Calculated properties

Crystal, Space group, Functional, Remark, Result
LiPb4GdTh6Cl36, "P3, no. 143", r²SCAN+rVV10, the magnetic order is undecided, net moment 7.00 μB/formula unit
titanium chromium aluminum nitride (Ti4CrAlN2), "P-6m2, no. 187", r2SCAN, another spin order may be lower, magnetic moment 2.85 μB/formula unit
ZnMoTeO6, "P21212, no. 18", r²SCAN+rVV10, -, total magnetic moment 0.00 μB/formula unit
MgOsSi, Pnma, r2SCAN, -, magnetic moment per formula unit 0.00 μB
La9Ta2PoO21, "C2/m, no. 12", r²SCANh, -, magnetic moment 0.00 μB/formula unit
MgFeAl6Si2O12(BO3)2, "Pmc21, no. 26", r²SCAN+U, -, total spin moment 0.00 μB/formula unit
vanadium tin oxide (VSnO4), "Pmn21, no. 31", HISS, another spin order may be lower, net moment 1.00 μB/formula unit
tantalum tungsten nitride (TaWN), "P4/nmm, no. 129", r2SCAN, -, total magnetic moment 0.00 μB per formula unit
zinc indium oxide (Zn4In2O7), "P63/mmc, no. 194", r2SCAN, -, total magnetic moment 0.00 μB/formula unit
intermetallic CoIr7, "Fm-3m, no. 225", PBEsol+SOC, -, net magnetic moment 2.46 μB per formula unit
barium strontium vanadium nitride (BaSrV4N8), "P-31m, no. 162", r2SCAN, -, total spin moment 0.00 μB per formula unit
Ca2RhAlO6, C2/m, HSE06, -, total magnetic moment per formula unit 2.0 μB
Ba8Pt3P, R-3m, r2SCAN, -, magnetic moment 0.00 μB per formula unit
Ca2ZrF8, I-42m, r2SCAN, -, total magnetization 0.00 μB per formula unit
magnesium iridium fluoride (MgIrF6), "R-3, no. 148", PBEsol+SOC, -, net moment 0.28 μB/formula unit
PbFe2SnO6, Pmn21, rMS-RPBEl, not the ground state, total magnetic moment 7.52 μB/formula unit
titanium chromium molybdenum nitride (Ti4CrMoN6), "C2/m, no. 12", HSE06, another spin order may be lower, magnetic moment per formula unit 2.66 μB
intermetallic ScTa2Fe3, "P4/mmm, no. 123", EV93, other calculations of this phase find no net moment, magnetic moment 1.07 μB/formula unit
KCeTiO4, P4/nmm, PBEsol, -, magnetic moment per formula unit 0.72 μB
AgNiO(AsO4), "P-1, no. 2", r²SCAN+U, -, magnetic moment 0.00 μB/formula unit
Zn3P2S8, "C2, no. 5", r2SCAN, -, magnetic moment 0.00 μB per formula unit
vanadium molybdenum nickel boride (VMo3Ni2B4), "Amm2, no. 38", r2SCAN, -, total spin moment 0.00 μB per formula unit
GeIrF8, P-31m, r²SCAN+rVV10, -, magnetic moment 0.00 μB per formula unit
olivine LiScGeO4, -, r2SCAN, -, total magnetic moment per formula unit 0.00 μB